DFT results

monoclinic BiInTe<sub>3</sub> (space group #11) by r²SCAN+rVV10 => energy above hull 109 meV/atom, cohesive energy 2.78 eV/atom, density 6.01 g/cm³, formation energy with spin-orbit coupling -0.193 eV/atom